{"formula": "hexagonal LuGaO3", "sg": "P63cm", "xc": "r2SCAN", "unit cell volume (Z = 6) [Å³]": 354.1}
{"formula": "orthorhombic LiCaN", "sg": "Pnma", "xc": "r2SCAN", "volume of the conventional unit cell [Å³]": 170.9, "number of formula units Z": 4}
{"formula": "tetragonal GaAlN2", "sg": "P4/mmm", "xc": "WC", "unit cell volume [Å³]": 36.11, "number of atoms in the cell": 4}
{"formula": "tetragonal Mg4YSe5", "sg": "I4/mmm", "xc": "r2SCAN", "unit cell volume [Å³]": 430.7, "number of atoms in the cell": 20}
{"formula": "orthorhombic BaCu2Te2", "sg": "Pnma", "xc": "r2SCAN", "cell volume (20 atoms) [Å³]": 517.0, "volume per atom [Å³]": 25.85}
{"formula": "orthorhombic V3C", "sg": "Pnma", "xc": "PBEsol", "cell volume (Z = 4) [Å³]": 172.0}
{"formula": "monoclinic Cu2InGaSe2Te2", "sg": "C2", "xc": "r2SCAN+rVV10", "volume of the unit cell [Å³]": 408.8, "number of formula units Z": 2}
{"formula": "trigonal Sb2Se", "sg": "P-3m1", "xc": "rev-vdW-DF2", "cell volume V (Z = 3) [Å³]": 261.3, "volume per atom [Å³]": 29.03}
{"formula": "triclinic Cu2ZnGeS2Te2", "sg": "P1", "xc": "r2SCAN", "conventional cell volume (Z = 1) [Å³]": 180.2, "volume per atom [Å³]": 22.52}
{"formula": "triclinic Au4MoTe4", "sg": "P-1", "xc": "r2SCAN+rVV10", "conventional cell volume [Å³]": 1721, "number of atoms in the cell": 72, "volume per atom [Å³]": 23.90}
{"formula": "trigonal HfTiMoN3", "sg": "P3m1", "xc": "PBEsol", "volume of the conventional unit cell (Z = 1) [Å³]": 61.03}
{"formula": "orthorhombic Cu2BeSiO4", "sg": "C222", "xc": "r2SCAN", "unit cell volume (16 atoms) [Å³]": 168.3}